Hf4TiSn3O16 (P2) | MPB, on r2SCAN with the gap of HSE06 | short-wavelength limit of anomalous group-velocity dispersion in a waveguide 569 nm